DFT results

tetragonal CaIr2SiPb (space group I4mm, no. 107) / HSE06 / volume of the conventional unit cell 196.6 Å³ / number of atoms in the cell 10 / volume per atom 19.66 Å³
cubic Mn2LiTe4 (space group Fd-3m, no. 227) / PBE / volume of the conventional unit cell 1501 Å³ / number of atoms in the cell 56 / volume per atom 26.80 Å³
rhombohedral calcium metagermanate (CaGeO3) (space group R-3, no. 148) / r2SCAN / volume of the conventional unit cell (hexagonal axes, Z = 6) 347.4 Å³
tetragonal NaTlI2 (space group P4/mmm, no. 123) / PBE / volume of the conventional unit cell 147.9 Å³ / number of atoms in the cell 4
orthorhombic Sm2Te5 (space group Cmcm, no. 63) / r²SCAN+rVV10 / volume of the conventional unit cell 849.0 Å³ / number of atoms in the cell 28
AlBNAs (space group Pmm2) / LDA / volume of the conventional unit cell (Z = 1) 47.83 Å³
Ti4Pt15Bi (space group R-3m) / r2SCAN / volume of the conventional unit cell (hexagonal axes, Z = 6) 1904 Å³
Cu2InScO4 (space group P-3m1) / MACE-MPA-0 (machine-learned potential) / volume of the conventional unit cell 109.9 Å³ / number of formula units Z 1 / volume per atom 13.73 Å³
HfTeSe (space group P3m1) / LDA / volume of the conventional unit cell 76.70 Å³ / number of formula units Z 1
Zr4Al3C6 (space group P63/mmc) / PBEsol / volume of the conventional unit cell 315.7 Å³ / number of atoms in the cell 26
Sc4SbS3 (space group P63/mmc) / r2SCAN / volume of the conventional unit cell 309.8 Å³ / number of formula units Z 2
orthorhombic MoNbB4 (space group Immm, no. 71) / PET-OMAD-S (machine-learned potential) / volume of the conventional unit cell (Z = 2) 106.2 Å³ / volume per atom 8.851 Å³
trigonal Cu2SrS2 (space group P-3m1, no. 164) / r2SCAN / volume of the conventional unit cell 92.76 Å³ / number of formula units Z 1
tetragonal CoBa4S5 (space group P4/nmm, no. 129) / r2SCAN / volume of the conventional unit cell 583.6 Å³ / number of formula units Z 2
tetragonal CaSrF4 (space group P4/mmm, no. 123) / r2SCAN / volume of the conventional unit cell 88.70 Å³ / number of atoms in the cell 6
hexagonal CrHfN2 (space group P-6m2, no. 187) / PBEsol / volume of the conventional unit cell (4 atoms) 39.66 Å³